TiHfCN (P4/mmm, tetragonal) by GGA-PBEsol => θ_D from elastic constants 676.2 K
titanium hydride TiH2 (I4/mmm, tetragonal), using the HfH2 cell parameters by GGA-PBEsol => θ_D from elastic constants 553.6 K
Mo-Rh-Al compound MoRhAl2 (P4/mmm, tetragonal) by GGA-PBEsol => θ_D from elastic constants 500.6 K
anatase TiO2 (I41/amd), at 2.5 GPa by GGA-PBEsol => θ_D from elastic constants 574.9 K [lab value: TiO2 (phase not stated) at ambient pressure: Debye temperature 760 K (limit as T approaches 0 K)]
hafnium iron silicide HfFeSi (Pnma, orthorhombic) by GGA-PBEsol => θ_D from elastic constants 436.8 K
wurtzite GaP (P63mc, hexagonal) by GGA-PBEsol => θ_D from elastic constants 431.7 K [lab value: GaP (zincblende, F-43m): Debye temperature 460 K (300 K)]
La4PTe3 (Pm-3m, cubic) by optB88-vdW => θ_D from elastic constants 222.6 K
L10 TiGa by GGA-PBEsol => θ_D from elastic constants 459.2 K
gamma-MoC (P-6m2) by GGA-PBEsol => θ_D from elastic constants 823.5 K [lab value: MoC (phase not stated): Debye temperature 620 K]
AlWCAs (P3m1, trigonal) by GGA-PBEsol => θ_D from elastic constants 314.0 K
hcp Ru (P63/mmc), at 9 GPa by GGA-PBEsol => θ_D from elastic constants 596.5 K [lab value: Ru (A3, P63/mmc) at ambient pressure: Debye temperature 580 K]
WGeSi (I4mm, tetragonal) by GGA-PBEsol => θ_D from elastic constants 525.9 K
ordered Mg0.5Hg0.5S (P-4m2, tetragonal) by r²SCAN => θ_D from elastic constants 217.8 K
InBN2 (P-4m2, tetragonal) by DFT-LDA => θ_D from elastic constants 666.3 K
ScI3O9 (P63, hexagonal) by GGA-PBEsol => θ_D from elastic constants 257.6 K
strontium gallium tin hydride SrGaSnH (P3m1, trigonal) by GGA-PBEsol => θ_D from elastic constants 296.7 K